At the r2SCAN level, CaPdScO4 (C2/c) shows an electrons per atom (filled shells, Pd 4d) of 8.2, a band centre from the valence band top (filled shells, Pd 4d) of -3.24 eV, an electrons per atom (filled shells, Sc 3d) of 1.2, a band centre from the valence band top (filled shells, Sc 3d) of -3.53 eV, an electrons per atom (filled shells, O 2p) of 5.0 and a band centre from the valence band top (filled shells, O 2p) of -3.08 eV.
At the r2SCAN level, BaMgIr (P4/nmm) shows an electrons per atom (filled shells, Ba 5p) of 6.0, a band centre from the Fermi level (filled shells, Ba 5p) of -13.46 eV, an electrons per atom (filled shells, Ir 5d) of 8.9 and a band centre from the Fermi level (filled shells, Ir 5d) of -1.68 eV.
According to r2SCAN, YbYGe2O7 (C2) has an electrons per atom (filled shells, Ge 4s) of 0.5, a band centre from the valence band top (filled shells, Ge 4s) of -7.16 eV, an electrons per atom (filled shells, Ge 4p) of 1.0, a band centre from the valence band top (filled shells, Ge 4p) of -4.13 eV, an electrons per atom (filled shells, O 2p) of 5.0 and a band centre from the valence band top (filled shells, O 2p) of -2.36 eV.
According to r2SCAN, Co2TiIn (Fm-3m) has an electrons per atom (filled shells, Co 3d) of 7.8, a band centre from the Fermi level (filled shells, Co 3d) of -2.29 eV, an electrons per atom (filled shells, Ti 3d) of 2.9, a band centre from the Fermi level (filled shells, Ti 3d) of -2.17 eV, an electrons per atom (filled shells, In 5s) of 1.2 and a band centre from the Fermi level (filled shells, In 5s) of -7.03 eV.